Computed values

In₇Te (Fm3̄m) by DFT (r2SCAN) => ⟨V_Bader⟩(In) 27.0 Å3, ⟨V_Bader⟩(Te) 34.6 Å3
Y3NiPt2 (P21/m) by DFT (r2SCAN) => ⟨V_Bader⟩(Y) 15.7 Å3, ⟨V_Bader⟩(Ni) 22.6 Å3, ⟨V_Bader⟩(Pt) 29.6 Å3
MnZr₂Ge₂ (P4/mbm) by DFT (r2SCAN) => ⟨V_Bader⟩(Zr) 15.5 Å3, ⟨V_Bader⟩(Mn) 16.2 Å3, ⟨V_Bader⟩(Ge) 21.4 Å3
Rh₂Mg₃La₇ (Cm) by DFT (r2SCAN) => ⟨V_Bader⟩(La) 30.6 Å3, ⟨V_Bader⟩(Mg) 28.2 Å3, ⟨V_Bader⟩(Rh) 30.9 Å3
cubic NiP2 (Pa-3) by DFT (r2SCAN) => ⟨V_Bader⟩(Ni) 10.4 Å3, ⟨V_Bader⟩(P) 14.9 Å3
Ga₃Cu₄ (R3̄) by DFT (r2SCAN) => ⟨V_Bader⟩(Cu) 12.6 Å3, ⟨V_Bader⟩(Ga) 13.6 Å3
Zn₂Cu₆Pt (C2/m) by DFT (r2SCAN) => ⟨V_Bader⟩(Pt) 18.4 Å3, ⟨V_Bader⟩(Cu) 11.7 Å3, ⟨V_Bader⟩(Zn) 11.2 Å3
TaW2Si6 (C222) by DFT (r2SCAN) => ⟨V_Bader⟩(Ta) 13.2 Å3, ⟨V_Bader⟩(W) 15.2 Å3, ⟨V_Bader⟩(Si) 13.2 Å3
RbUO3 (Pm-3m) by r²SCAN+U => ⟨V_Bader⟩(Rb) 22.2 Å3, ⟨V_Bader⟩(U) 15.3 Å3, ⟨V_Bader⟩(O) 14.7 Å3
TaFeTe₂ (P2₁/c) by r²SCAN+rVV10 => ⟨V_Bader⟩(Fe) 12.4 Å3, ⟨V_Bader⟩(Ta) 15.4 Å3, ⟨V_Bader⟩(Te) 33.1 Å3
FeCrB (Pnma) by DFT (r2SCAN) => ⟨V_Bader⟩(Cr) 9.2 Å3, ⟨V_Bader⟩(Fe) 9.8 Å3, ⟨V_Bader⟩(B) 8.9 Å3
ZnPdYCa (Amm2) by DFT (r2SCAN) => ⟨V_Bader⟩(Ca) 14.9 Å3, ⟨V_Bader⟩(Y) 18.9 Å3, ⟨V_Bader⟩(Pd) 32.6 Å3, ⟨V_Bader⟩(Zn) 28.2 Å3
Sc6MgRh5 (Immm) by DFT (r2SCAN) => ⟨V_Bader⟩(Sc) 10.8 Å3, ⟨V_Bader⟩(Mg) 7.0 Å3, ⟨V_Bader⟩(Rh) 27.0 Å3
CrBiTe₂ (R3̄m) by r²SCAN+rVV10 => ⟨V_Bader⟩(Bi) 38.3 Å3, ⟨V_Bader⟩(Cr) 11.7 Å3, ⟨V_Bader⟩(Te) 33.9 Å3
CoV₂O₁₀P₂ (P2₁/c) by r²SCAN+U => ⟨V_Bader⟩(Co) 9.3 Å3, ⟨V_Bader⟩(V) 7.2 Å3, ⟨V_Bader⟩(P) 2.8 Å3, ⟨V_Bader⟩(O) 14.2 Å3
Ag₂Mg₃Ba₂ (C2/m) by DFT (r2SCAN) => ⟨V_Bader⟩(Ba) 33.2 Å3, ⟨V_Bader⟩(Mg) 17.9 Å3, ⟨V_Bader⟩(Ag) 45.0 Å3
La₅SbTe₅ (C2/m) by r²SCAN+rVV10 => ⟨V_Bader⟩(La) 24.3 Å3, ⟨V_Bader⟩(Sb) 44.5 Å3, ⟨V_Bader⟩(Te) 47.3 Å3
HfCo2Pd (P4/mmm) by DFT (r2SCAN) => ⟨V_Bader⟩(Hf) 12.3 Å3, ⟨V_Bader⟩(Co) 13.2 Å3, ⟨V_Bader⟩(Pd) 17.3 Å3
AcTl₅Se₄ (C2/m) by r²SCAN+rVV10 => ⟨V_Bader⟩(Tl) 31.7 Å3, ⟨V_Bader⟩(Ac) 25.6 Å3, ⟨V_Bader⟩(Se) 34.7 Å3
Na2CeInSe4 (P2/m) by r²SCAN+rVV10 => ⟨V_Bader⟩(Na) 9.6 Å3, ⟨V_Bader⟩(Ce) 20.6 Å3, ⟨V_Bader⟩(In) 17.7 Å3, ⟨V_Bader⟩(Se) 36.8 Å3
Ni₉ScY₂ (R3̄m) by DFT (r2SCAN) => ⟨V_Bader⟩(Y) 14.2 Å3, ⟨V_Bader⟩(Sc) 11.2 Å3, ⟨V_Bader⟩(Ni) 13.9 Å3
RhIrSi (F-43m) by DFT (r2SCAN) => ⟨V_Bader⟩(Rh) 16.3 Å3, ⟨V_Bader⟩(Ir) 20.0 Å3, ⟨V_Bader⟩(Si) 7.4 Å3
Sc₄YSe₆ (Cmcm) by DFT (r2SCAN) => ⟨V_Bader⟩(Y) 15.5 Å3, ⟨V_Bader⟩(Sc) 11.3 Å3, ⟨V_Bader⟩(Se) 30.3 Å3
Ta₂Li₈O₉ (P1̄) by DFT (r2SCAN) => ⟨V_Bader⟩(Li) 3.0 Å3, ⟨V_Bader⟩(Ta) 8.9 Å3, ⟨V_Bader⟩(O) 15.2 Å3